Calculated properties

r2SCAN+rVV10 gives Cs4Ru(CN)6 (C2/m) a mass per unit volume of 3.15 g/cc and a cohesive energy of 5.41 eV/atom. r2SCAN predicts that hexagonal Pd2As has a mass per unit volume of 10.18 g/cc, a decomposition energy ΔE_d (compound minus competing phases) of 14 meV per atom, a cohesive energy of 4.05 eV/atom and a DOS at E_F of 0.54 per eV per atom. In experiments on Pd2As (P-62m), the density is 10.33 g/cm³ (β, Fe2P type (C22), directly measured density). r2SCAN gives BaMg2AsBi (P3m1) a mass per unit volume of 5.121 g/cc, a nearest-neighbor distance averaged over all atoms of 2.897 Å, a unit-cell edge length a of 4.680 Å, a c lattice constant of 8.032 Å and an average Ba-site bond length (12 nearest neighbors) of 3.771 Å. r2SCAN+U gives LuNiO2 (P21/m) a mass per unit volume of 7.69 g/cc and a decomposition energy ΔE_d (compound minus competing phases) of 305 meV per atom. r2SCAN gives Ba5ScTi4O15 (Cm) a mass per unit volume of 5.80 g/cc. r2SCAN predicts that Cu2HgSnSeTe3 (Ama2) has a mass per unit volume of 6.523 g/cc, a nearest-neighbor distance averaged over all atoms of 2.565 Å, a unit-cell edge length a of 8.725 Å, a b-axis length of 8.712 Å, a c lattice constant of 12.17 Å and an average Hg-site bond length (4 nearest neighbors) of 2.812 Å. r2SCAN gives PbBi2ThSi3O12 (P213) a mass per unit volume of 6.67 g/cc, a decomposition energy ΔE_d (compound minus competing phases) of 29 meV per atom and a cohesive energy of 5.82 eV/atom. r2SCAN gives Sr4CoN3 (P42/mmc) a mass per unit volume of 4.29 g/cc, a decomposition energy ΔE_d (compound minus competing phases) of 37 meV per atom, a cohesive energy of 3.93 eV/atom and a DOS at E_F of 0.27 per eV per atom. r2SCAN+rVV10 predicts that melt-quenched amorphous HfO2–SiO2–ZrO2 (54 mol% HfO2, 27 mol% SiO2, 19 mol% ZrO2) (remark: a learned potential made the glass) has a dens. of 6.59 g/cc. r2SCAN gives AgZnGaTe3 (C2221) a mass per unit volume of 5.78 g/cc, a decomposition energy ΔE_d (compound minus competing phases) of 9 meV per atom and a cohesive energy of 2.74 eV/atom. r2SCAN+rVV10 predicts that Ni3InP5 (Pmn21) has a mass per unit volume of 5.61 g/cc, a decomposition energy ΔE_d (compound minus competing phases) of 75 meV per atom, a cohesive energy of 4.28 eV/atom and a DOS at E_F of 0.24 per eV per atom. r2SCAN+rVV10 gives Ti5Fe2Ru8Sn2Si3 (R-3m) a mass per unit volume of 9.02 g/cc, a decomposition energy ΔE_d (compound minus competing phases) of 41 meV per atom and a cohesive energy of 6.20 eV/atom. r2SCAN predicts that C15 Laves phase CeMg2 has a mass per unit volume of 3.78 g/cc. As measured, it has a density of 3.907 g/cm³. r2SCAN gives HfP2S6 (R3) a mass per unit volume of 3.22 g/cc, a decomposition energy ΔE_d (compound minus competing phases) of 12 meV per atom and a cohesive energy of 4.22 eV/atom. r2SCAN+rVV10 predicts that melt-quenched amorphous Sb28Se72 (at.%) (remark: a learned potential made the glass) has a dens. of 5.00 g/cc. r2SCAN+rVV10 predicts that MoAgAsS (P-6m2) has a mass per unit volume of 7.11 g/cc, a cohesive energy of 4.14 eV/atom and a DOS at E_F of 0.492 per eV per atom. r2SCAN gives TiFeCo2 (Fm-3m) a mass per unit volume of 7.46 g/cc, a decomposition energy ΔE_d (compound minus competing phases) of 7 meV per atom, a cohesive energy of 5.01 eV/atom and a DOS at E_F of 0.46 per eV per atom. PBEsol gives CrAu4 (I4/m) a mass per unit volume of 16.98 g/cc, a nearest-neighbor distance averaged over all atoms of 2.823 Å, a unit-cell edge length a of 6.410 Å, a c lattice constant of 3.999 Å and an average Au-site bond length (12 nearest neighbors) of 2.856 Å. r2SCAN predicts that Ti7Ta4N12 (C2/m) has a mass per unit volume of 8.73 g/cc, a cohesive energy of 6.98 eV/atom and a DOS at E_F of 0.292 per eV per atom. r2SCAN+rVV10 predicts that La4CoN (C2/m) has a mass per unit volume of 6.20 g/cc. r2SCAN gives CuGa2AsS2 (I-4m2) a mass per unit volume of 4.74 g/cc, a decomposition energy ΔE_d (compound minus competing phases) of 39 meV per atom and a cohesive energy of 3.65 eV/atom. r2SCAN predicts that Nb3W4Mo (I4/mmm) (I4/mmm order with 42% unlike pairs) has a mass per unit volume of 13.92 g/cc, a nearest-neighbor distance averaged over all atoms of 2.772 Å, a unit-cell edge length a of 4.537 Å and a c lattice constant of 25.73 Å. r2SCAN gives Be7C2N2 (I4/mmm) a mass per unit volume of 2.26 g/cc and a cohesive energy of 5.32 eV/atom. r2SCAN+D4 predicts that P4O3S6 (P21/m) has a mass per unit volume of 2.19 g/cc and a decomposition energy ΔE_d (compound minus competing phases) of 11 meV per atom. As measured, P4O3S6 (P21/m) has a density of 2.13 g/cm³ (monoclinic).